Calculated properties

At the PBEsol level, MgZn₃O₄ in Amm2, #38 shows a cell volume of 198.3 Å³ and a number of formula units Z of 2. According to r²SCAN, Mn₃O₃(AsO₄) in Cm, #8 has a cell volume (Z = 2) of 262.0 Å³. At the r2SCAN+rVV10 level, ZnSb₂Te in R3m, #160 shows a cell volume (hexagonal axes) of 373.4 Å³, a number of atoms in the cell of 12 and a volume per atom of 31.12 Å³. According to r²SCAN, NpGeAs in P21/m has a cell volume of 140.8 Å³, a number of atoms in the cell of 6 and a volume per atom of 23.46 Å³. According to PBE+U, Mn₂Ni₂Ir₂O₉ in P3̄c1, #165 has a cell volume (Z = 2) of 325.8 Å³ and a volume per atom of 10.86 Å³. At the r²SCAN level, LiTa₃O₈ in C2/c, #15 shows a cell volume of 550.1 Å³, a number of atoms in the cell of 48 and a volume per atom of 11.46 Å³. According to r²SCAN, tetragonal tungsten silicide in I4/mmm, #139 has a cell volume (6 atoms) of 80.46 Å³ and a volume per atom of 13.41 Å³. At the r2SCAN+rVV10 level, ZrGeTeSe₃ in Cmc2₁, #36 shows a cell volume of 619.7 Å³ and a number of formula units Z of 4. At the r²SCAN level, Gd₃Ni₈Al in P6₃/mmc, #194 shows a cell volume of 352.6 Å³ and a number of atoms in the cell of 24. At the MS-B86bl level, InSnP in F4̄3m, #216 shows a cell volume of 328.4 Å³ and a number of atoms in the cell of 12. At the LDA level, ZrTiC₂ in R3̄m, #166 shows a cell volume (hexagonal axes) of 132.6 Å³ and a number of formula units Z of 3. At the PBEsol level, Ba₄P₂O in Cmce, #64 shows a cell volume (Z = 4) of 856.6 Å³ and a volume per atom of 30.59 Å³. At the r²SCAN level, CuAs2 in P21/c shows a cell volume of 233.0 Å³ and a number of atoms in the cell of 12. At the MACE-MPA-0+D3(BJ) (machine-learned potential) level, cadmium dichloride (CdCl₂) in R3̄m, #166 shows a cell volume (hexagonal axes, Z = 3) of 222.7 Å³. According to r²SCAN, TaWC₂ in P3̄m1, #164 has a cell volume (Z = 1) of 44.27 Å³ and a volume per atom of 11.07 Å³. At the HSE06 level, FeRh₂Te₄ in P1̄, #2 shows a cell volume of 160.6 Å³, a number of atoms in the cell of 7 and a volume per atom of 22.94 Å³. According to r2SCAN+U, Mn2RuO6 in P42/mnm has a cell volume of 177.3 Å³ and a number of formula units Z of 2. According to r²SCAN, SrNi7Al8 in P4/mmm has a cell volume of 226.2 Å³, a number of atoms in the cell of 16 and a volume per atom of 14.14 Å³. At the r²SCAN level, europium monosilicide (EuSi) in Cmcm, #63 shows a cell volume (Z = 4) of 199.6 Å³. According to PBE, MgLa₆Pb in P1, #1 has a cell volume (Z = 1) of 272.4 Å³ and a volume per atom of 34.05 Å³. According to PBE, V₄AlTe₈ in F4̄3m, #216 has a cell volume (Z = 4) of 1376 Å³ and a volume per atom of 26.47 Å³. At the r²SCAN level, Ag2CdSnSe4 in Aem2 shows a cell volume (32 atoms) of 908.2 Å³. At the r2SCAN+rVV10 level, rhombohedral tetraaluminium tricarbide shows a cell volume (hexagonal axes) of 239.2 Å³ and a number of formula units Z of 3. At the optB86b-vdW level, rock-salt MgS in Fm-3m shows a cell volume (8 atoms) of 141.0 Å³ and a volume per atom of 17.62 Å³.